Computed values

When FeF2 (iron fluoride) (space group Pbcn, orthorhombic) is calculated with HSE06, the calculated band gap is 3.5 eV.
When Y2PdTe3 (space group Pnma) is calculated with r2SCAN+rVV10, the nearest neighbours (Pd–Te) is 2.61 Å, the nearest neighbours (Y–Pd) is 3.10 Å and the nearest neighbours (Y–Te) is 3.14 Å.
We ran HSE06 on Ti on Hf's site in HfTiO4 (space group I41/a) and found that its transition level above valence band (+2/0) is 0.85 eV, its transition level below conduction band (+2/0) is 4.12 eV, its transition level above valence band (0/-1) is 3.50 eV, its transition level below conduction band (0/-1) is 1.47 eV, its transition level above valence band (-1/-2) is 4.69 eV and its transition level below conduction band (-1/-2) is 0.28 eV.
We ran r2SCAN on the Mg-Ru-Ga compound Mg3Ru2Ga3 (space group P-62m, hexagonal) and found that its bulk modulus is 106 GPa.
When MgTi2O4 (magnesium titanium oxide) (space group P1, triclinic) is calculated with r2SCAN+U, the volume is 11 Å³ per atom.
When LaAuSb2 (space group P4/nmm) is calculated with r2SCAN+rVV10, the plasma frequency is 4.57 eV, the rms Fermi velocity is 9.25 ×10⁵ m/s, the resistivity times mean free path is 24.9 ×10⁻¹⁶ Ω m², the lowest plasma frequency is 1.42 eV, the highest plasma frequency is 5.50 eV and the resistivity times mean free path along best axis is 17.6 ×10⁻¹⁶ Ω m².
When the Mg-In-Sn compound Mg4In4Sn (space group I4/mmm, tetragonal) is calculated with r2SCAN, the states at the Fermi level is 0.36 per eV per atom.
When the (10-10) facet of Ca3CuIn3Si2 (calcium copper indium silicide) (space group P-62m, hexagonal) (12.5-Å-thick slab) is calculated with HSE06, the calculated band gap is 0.0 eV.
We ran r2SCAN+U on Be2FeF6 (beryllium iron fluoride) (space group C2/c, monoclinic) and found that its formation energy is -3.2 eV per atom.
We ran r2SCAN on AsIn4P3 (space group P-43m, cubic) and found that its powder d is 81.1 pm/V, its largest d with pump and harmonic polarised alike is 111 pm/V, its refractive index is 3.202 and its Miller ratio is 0.102 pm/V.
When Zr3Pd4Bi2Sb2 (zirconium palladium bismuth antimonide) (space group I-42m, tetragonal) is calculated with HSE06 + SOC, the undoped Seebeck coefficient with scattering by density of states (600 K) is -384 μV/K and the undoped Seebeck coefficient with scattering by density of states (900 K) is -250 μV/K.
We ran HSE06 + SOC on the AlGaN (18.75% Al)–AlN heterointerface, coherently strained to (0001)-oriented Al0.3125Ga0.6875N (remark: this method failed a lab check: barrier for holes) and found that its hole barrier from the first layer into the second is 0.469 eV.